First-principles data

[r2SCAN+rVV10] PbZrO3(001) (Pbam) (distorted by relaxation) on NiAl(110) (Pm-3m) (remark: it rests on a soft mode; an idealized interface; this method failed its lab check): inverse areal capacitance of the interface with ions free to relax = 0.5 m²/F, ΔEOT (relaxed ions) = 0.2 Å
[r2SCAN] monoclinic HgMgZnS2Se in Pm: mh* (harmonic average over directions) = 0.336 m_e, highest phonon frequency at q = 0 for the cell used in the calculation = 344.1 1/cm, ΔH_mix relative to HgZn2S2Se (R3m) and HgMg2S2Se (R3m) = 5.696 meV per atom